[SCAN] CdZnTe2 (cadmium zinc telluride) (P-4m2, No. 115): unit cell volume = 125.8 Å³, number of atoms in the cell = 4, volume per atom = 31.44 Å³
[r2SCAN meta-GGA] LiCr3O8 (lithium chromium oxide) (R3, No. 146): unit-cell volume (hexagonal axes, 36 atoms) = 447.5 Å³, volume per atom = 12.43 Å³
[DFT (PBEsol)] GeSn (P-6m2, No. 187): unit cell volume = 113.9 Å³, number of formula units Z = 2
[EAM (force field)] palladium (Pd) (Cmcm, No. 63): unit cell volume (8 atoms) = 118.2 Å³